| Crystal | Symmetry | Functional | Result |
|---|---|---|---|
| tetragonal K2MnP | No. 129 | DFT (r2SCAN) | conventional cell volume 307.6 Å³; number of atoms in the cell 8 |
| LiGe | I41/amd | PET-OMat-S (machine-learned potential) | volume of the conventional unit cell (24 atoms) 386.3 Å³ |
| YScAg3 | Cmcm | DFT (r2SCAN) | unit cell volume (Z = 4) 415.8 Å³ |
| B20 RuGe | P213 | AM05 | conventional cell volume 111.8 Å³; number of formula units Z 4; volume per atom 13.98 Å³ |
| rock salt SnTe | - | DFT (PBEsol) | unit cell volume 247.1 Å³; number of formula units Z 4 |
| tetragonal Sn3GeO8 | No. 121 | DFT-LDA | volume of the unit cell 254.4 Å³; number of formula units Z 2 |
| orthorhombic NbSCl | No. 59 | vdW-DF3-opt2 | conventional cell volume 115.6 Å³; number of atoms in the cell 6 |
| monoclinic HgZn3Te4 | No. 8 | PET-MAD-S 1.6 (machine-learned potential) | cell volume 482.9 Å³; number of formula units Z 2 |
| hexagonal HfTiB4 | No. 191 | DFT (r2SCAN) | unit-cell volume 55.20 Å³; number of formula units Z 1 |
| rhombohedral Ag8In3Sn | No. 160 | HSE03 | unit cell volume (hexagonal axes, 36 atoms) 740.4 Å³ |
| monoclinic Zr5AsP | No. 9 | DFT (r2SCAN) | volume of the conventional unit cell 566.2 Å³; number of formula units Z 4 |
| orthorhombic Cs2PdTe2 | No. 71 | PET-OMAD-S (machine-learned potential) | unit cell volume 371.2 Å³; number of formula units Z 2 |
| hexagonal Ni4SiGe | No. 187 | RPBE | volume of the conventional unit cell (6 atoms) 70.58 Å³ |
| rhombohedral Ba3SiN3 | No. 148 | MACE-MPA-0+D3(BJ) (machine-learned potential) | unit cell volume (hexagonal axes, 42 atoms) 910.4 Å³ |
| orthorhombic HfZr2Ta5Si4 | No. 35 | DFT (PBEsol) | cell volume (24 atoms) 401.1 Å³ |
| tetragonal Ta2Nb2NiPd | No. 99 | hybrid DFT (HSE06) | volume of the conventional unit cell (Z = 1) 96.74 Å³ |
| cubic Y3Mg13 | No. 229 | DFT (PBE) | volume of the conventional unit cell 798.1 Å³; number of atoms in the cell 32 |
| monoclinic SiGe | No. 12 | PET-OMat-S (machine-learned potential) | conventional cell volume 527.0 Å³; number of atoms in the cell 24 |
| trigonal KInBiH | No. 156 | DFT (r2SCAN) | conventional cell volume 117.1 Å³; number of atoms in the cell 4 |
| ThCr2Si2-type LaCo2P2 | I4/mmm | DFT (PBE) | unit cell volume (Z = 2) 161.1 Å³ |
| monoclinic In2PSb | No. 12 | HISS | volume of the unit cell 190.7 Å³; number of atoms in the cell 8 |
| rhombohedral NdAlH6 | No. 166 | DFT (r2SCAN) | unit cell volume (hexagonal axes, Z = 3) 214.7 Å³ |
| tetragonal V4Ni5 | No. 139 | DFT (r2SCAN) | unit-cell volume (Z = 2) 208.8 Å³ |
| vacancy-ordered double perovskite Rb2SnBr6 | Fm-3m | SevenNet-0 (machine-learned potential) | conventional cell volume (Z = 4) 1321 Å³; volume per atom 36.70 Å³ |